Computed values

When cubic Fe₄N (100) on top of monoclinic Y₂MoO₆ (100) is calculated with r²SCAN+rVV10 (remark: this method failed a lab check: work of separation), the work per unit area to separate the interface into two free surfaces is 2.03 J m⁻². We ran r²SCAN+rVV10 on Na (110)/BeAl₂O₄ (100) (remark: this method failed a lab check: a work of adhesion's change between two substrates) and found that its reversible work per unit area to separate the interface into two free surfaces is 1.35 J m⁻², its metal–substrate work of adhesion W_a (not exceeding 2σ_metal) is 0.526 J m⁻² and its equilibrium contact angle is 0 deg. When cubic SrCl₂ (111) on top of rhombohedral CsICl₂ (12-32) is calculated with r²SCAN+rVV10, the work per unit area to separate the interface into two free surfaces is 0.188 J m⁻², the shortest nearest-neighbor distance across the interface is 2.99 Å and the interface dipole (ID) is 0.512 eV. When rock-salt NdTe (100) on top of fcc Cu (100) is calculated with r²SCAN+rVV10, the work per unit area to separate the interface into two free surfaces is 1.68 J m⁻², the shortest nearest-neighbor distance across the interface is 2.65 Å and the contact potential V_c is -1.57 eV. When tetragonal WSi₂ (110) on top of tetragonal La₂O₂Te (103), fit 4 is calculated with r²SCAN+rVV10 (remark: this method failed a lab check: work of separation), the work per unit area to separate the interface into two free surfaces is 1.34 J m⁻². We ran r²SCAN+rVV10 on Fd-3m Si(110) on P4mm BaTiO3(100) and found that its work per unit area to separate the interface into two free surfaces is 1.46 J m⁻², its shortest nearest-neighbor distance across the interface is 1.65 Å and its interface dipole (ID) is 0.560 eV. When Fm-3m NaCl(100) on P4/nmm LaSF(001) is calculated with r²SCAN+rVV10, the work per unit area to separate the interface into two free surfaces is 0.722 J m⁻², the shortest nearest-neighbor distance across the interface is 2.66 Å and the interface dipole (ID) is -1.53 eV. We ran r²SCAN+rVV10 on tetragonal FePd (101) on top of orthorhombic BaAg₂ (011) and found that its work per unit area to separate the interface into two free surfaces is 1.92 J m⁻², its shortest nearest-neighbor distance across the interface is 2.61 Å and its contact potential V_c is 2.38 eV.